We ran PET-OMat-S (machine-learned potential) on KAlS2 (space group C2/c) and found that its volume of the conventional unit cell (16 atoms) is 446.6 Å³.

When TiNi (space group Cmcm) is calculated with SevenNet-0 (machine-learned potential), the volume of the conventional unit cell is 219.4 Å³ and the number of formula units Z is 8.